DFT results

Compound & Symmetry & System & Method & Remark & MLIP-based phonon thermal conductivity in the b direction at room temperature from Boltzmann transport theory [W/mK] & c-axis phonon thermal conductivity κph at room temperature (Boltzmann transport equation, MLFF) [W/mK] \\
\hline
Ni2 O6 Sr3 & No. 167 & temperature: 300 & Boltzmann equation in PET-OMat, on a structure that the potential relaxed and DFT didn't & without scattering by spins & 3.59 & 4.27 \\